ZnHgSe2 (space group P3m1) / r2SCAN / unit cell volume: 208.1 Å³ / number of atoms in the cell: 8
LuNbGe4 (space group Amm2) / HSE06 / unit cell volume: 216.9 Å³ / number of formula units Z: 2
C1 Si1 (space group Imm2, orthorhombic) / GFN1-xTB (tight binding) / cell volume: 230.9 Å³ / number of atoms in the cell: 20 / volume per atom: 11.54 Å³
Cd1 Ge1 Li2 O4 (space group Pmn21, orthorhombic) / r2SCAN / conventional cell volume (16 atoms): 185.6 Å³ / volume per atom: 11.60 Å³
Al1 As2 Ga2 Sb1 (space group Pm, monoclinic) / MACE-MPA-0 (machine-learned potential) / unit cell volume: 305.8 Å³ / number of atoms in the cell: 12
Li2TaNbO6 (space group R3) / PBE / unit cell volume (hexagonal axes): 325.1 Å³ / number of atoms in the cell: 30 / volume per atom: 10.84 Å³
Al4 As3 In2 N3 (space group P3m1, trigonal) / optB88-vdW / conventional cell volume: 223.8 Å³ / number of formula units Z: 1
Cu1 La2 O2 Pd1 Sb2 (space group P-4m2, tetragonal) / PBEsol / cell volume V (8 atoms): 156.9 Å³ / volume per atom: 19.61 Å³
barium platinum antimonide (BaPtSb) (space group P-6m2, hexagonal) / PBE / cell volume (3 atoms): 90.83 Å³
CaYCuAs2 (space group P63mc) / r2SCAN / conventional cell volume (Z = 2): 218.7 Å³
Hf-Zr compound Hf2Zr7 (space group P-62m, hexagonal) / PET-OMat-S (machine-learned potential) / unit cell volume: 208.2 Å³ / number of formula units Z: 1
Gd6 O12 Te1 (space group R-3, rhombohedral) / r2SCAN / volume of the unit cell (hexagonal axes): 808.8 Å³ / number of atoms in the cell: 57 / volume per atom: 14.19 Å³
γ-InSe (space group R3m) / r2SCAN+rVV10 / unit-cell volume (hexagonal axes, 12 atoms): 353.2 Å³ / volume per atom: 29.43 Å³
C1 F2 Y2 (space group P-3m1, trigonal) / r2SCAN / unit-cell volume (5 atoms): 73.50 Å³
chalcopyrite CuAlTe2 / r2SCAN+rVV10 / volume of the conventional unit cell: 432.5 Å³ / number of formula units Z: 4
strontium aluminum lead oxide (SrAl2PbO6) (space group I-42m, tetragonal) / MACE-MPA-0+D3(BJ) (machine-learned potential) / unit cell volume: 216.7 Å³ / number of formula units Z: 2 / volume per atom: 10.84 Å³
InGaNSb (space group Cm) / vdW-DF-cx / volume of the conventional unit cell: 329.8 Å³ / number of atoms in the cell: 16
lithium copper ruthenium fluoride (LiCuRuF6) (space group C2, monoclinic) / r2SCAN+rVV10 / volume of the conventional unit cell (Z = 2): 192.6 Å³
Cr-Co compound CrCo3 (space group Pm-3m, cubic) / r2SCAN / cell volume V (4 atoms): 46.59 Å³
face-centered cubic Co / optB88-vdW / unit cell volume: 43.13 Å³ / number of atoms in the cell: 4
Br1 P1 Sr1 Zn1 (space group R-3m, rhombohedral) / r2SCAN+rVV10 / unit cell volume (hexagonal axes): 614.4 Å³ / number of atoms in the cell: 24 / volume per atom: 25.60 Å³
Cl1 O3 Rb1 Re1 (space group P21/m, monoclinic) / PBEsol (remark: doubtful: it relaxed to a cell whose proportions differ from the given one's by over 8%) / unit cell volume (Z = 2): 246.2 Å³ / volume per atom: 20.51 Å³
Al2 As1 P1 (space group R-3m, rhombohedral) / GFN1-xTB (tight binding) / volume of the unit cell (hexagonal axes): 201.5 Å³ / number of atoms in the cell: 12
yttrium indium fluoride (YInF6) (space group Fm-3m, cubic) / r2SCAN / unit cell volume (Z = 4): 612.6 Å³
titanium vanadium aluminum carbide (Ti2VAlC2) (space group P63mc, hexagonal) / HSE06 / unit cell volume (12 atoms): 141.5 Å³
calcium zinc oxide (Ca4ZnO5) (space group I4/mmm, tetragonal) / PET-MAD-S 1.6+D3(BJ) (machine-learned potential) / unit-cell volume: 257.0 Å³ / number of formula units Z: 2
C2 Pb1 Si1 Ti4 (space group P-6m2, hexagonal) / HSE12s / unit cell volume (8 atoms): 111.1 Å³
rubidium magnesium hydride (Rb3MgH5) (space group P4/mmm, tetragonal) / r2SCAN / cell volume: 174.9 Å³ / number of atoms in the cell: 9
InCuSSe (space group C2/m) / PET-OMAD-S (machine-learned potential) / volume of the unit cell (Z = 4): 341.3 Å³ / volume per atom: 21.33 Å³
WFe5Ir6 (space group Immm) / r2SCAN / unit-cell volume (24 atoms): 325.9 Å³
indium gallium oxide (InGa7O12) (space group P-1, triclinic) / r2SCAN / unit cell volume: 437.2 Å³ / number of atoms in the cell: 40
V3Ru4Si (space group R-3m) / r2SCAN / volume of the conventional unit cell (hexagonal axes, Z = 3): 313.7 Å³